DFT results

compound & symmetry & case & method & remark & ZPL energy for electron capture by the +2 charge state [eV] & Franck–Condon relaxation energy on electron trapping by the +2 charge state [eV] & mean energy of the phonons coupled to electron capture by a center of charge +2 [meV] & lower bound on the Huang–Rhys factor S for electron capture in charge state +2 & classical barrier height E_b for radiationless electron capture at defect charge +2 [eV] & luminescence band maximum for radiative capture of an electron by the defect with charge +2 [eV] \\
\hline
Ag3BO3 & R-3c & Va_O & r²SCAN with HSE06 band edges & further charges may be stable & 1.13 & 0.40 & 31 & 13.1 & 0.33 & 0.73 \\